Simulation summary

When the Lu/Ga2AsSb(001) metal-semiconductor junction is calculated with r2SCAN with HSE06 band edges (remark: this method failed a lab check: a barrier's change between two contacts on one III–V crystal; this method failed a lab check: a barrier's change between two nitrides or other such compounds on Si or Ge), the electron barrier is -0.262 eV and the hole barrier is 0.673 eV. When the NiP3/Ge(001) metal-semiconductor junction is calculated with r2SCAN with HSE06 band edges (remark: this method failed its lab check), the electron barrier is 0.36 eV and the hole barrier is 0.29 eV. When Pmmn Cu3Al(100) on P63mc CdBr2(0001) [4H polytype] is calculated with r2SCAN+rVV10 with HSE06 band edges (remark: this method failed a lab check: a barrier's change between two metals on one substrate), the electron barrier is 0.47 eV and the hole barrier is 3.41 eV. We ran r2SCAN+rVV10 with HSE06 band edges on cubic BP(110) with a L21 Co2MnAl(110) overlayer (remark: this method failed a lab check: a barrier's change between two metals on one substrate) and found that its electron barrier is 1.28 eV and its hole barrier is 0.67 eV. We ran r2SCAN+rVV10 with HSE06 band edges on cubic ZrO2(110) with a fcc Au(111) overlayer, coincidence cell 2 (remark: this method failed a lab check: a barrier's change between two metals on one substrate) and found that its electron barrier is 2.47 eV and its hole barrier is 2.52 eV. When Au on ZrO2 is measured, the Schottky barrier for electrons is 3.5 eV (ALD film on (100) Si, internal photoemission). We ran r2SCAN+rVV10 with HSE06 band edges on monolayer InSe on Re(0001) (remark: the sheet didn't stay whole; this method failed a lab check: a barrier's change between two contacts, against spectra) and found that its electron barrier is 0.738 eV and its hole barrier is 1.674 eV. When stannite Cu2CdGeTe4(110) with a hexagonal MnBi(10-10) overlayer is calculated with r2SCAN+rVV10 with HSE06 band edges (remark: this method failed a lab check: a barrier's change between two metals on one substrate), the electron barrier is 0.20 eV and the hole barrier is 0.32 eV. We ran r2SCAN with HSE06 band edges on the TaN/CdSe(0001) metal-semiconductor junction (remark: this method failed a lab check: a barrier's change between two contacts on one III–V crystal; this method failed a lab check: a barrier's change between two nitrides or other such compounds on Si or Ge) and found that its electron barrier is 0.136 eV and its hole barrier is 1.28 eV. We ran r2SCAN with HSE06 band edges on the Zr2Ni/BP(110) metal-semiconductor junction (remark: this method failed its lab check) and found that its electron barrier is 1.16 eV and its hole barrier is 0.78 eV. When P-6m2 MoP(10-10) on Fd-3m Ge(100) is calculated with r2SCAN+rVV10 with HSE06 band edges (remark: this method failed a lab check: a barrier's change between two metals on one substrate), the electron barrier is 0.63 eV and the hole barrier is 0.04 eV. We ran r2SCAN with HSE06 band edges on the Pt2Si/AlN(10-10) metal-semiconductor junction (remark: this method failed its lab check) and found that its electron barrier is 2.33 eV and its hole barrier is 3.28 eV. When 4H-SiC with an a-Si3N4 overlayer is calculated with r2SCAN with hybrid band edges (remark: a learned potential made the glass; this method failed a lab check: barrier for electrons), the electron barrier is 1.14 eV. When the CoSn2/c-BN(001) metal-semiconductor junction is calculated with r2SCAN with HSE06 band edges (remark: this method failed its lab check), the electron barrier is 3.45 eV and the hole barrier is 2.33 eV. When the CaSi/Si(110) metal-semiconductor junction, with interfacial Pt is calculated with r2SCAN with HSE06 band edges (remark: this method failed a lab check: a barrier's change on adding atoms), the electron barrier is 0.660 eV and the hole barrier is 0.459 eV. When cubic PrN(100) with a body-centered tetragonal In(001) overlayer is calculated with r2SCAN+rVV10 with HSE06 band edges (remark: this method failed a lab check: a barrier's change between two metals on one substrate; 4f levels left out), the electron barrier is -0.434 eV and the hole barrier is 0.852 eV. When the Ir2Si/AlGaN2(0001) metal-semiconductor junction is calculated with r2SCAN with HSE06 band edges (remark: this method failed its lab check), the electron barrier is 2.03 eV and the hole barrier is 2.15 eV.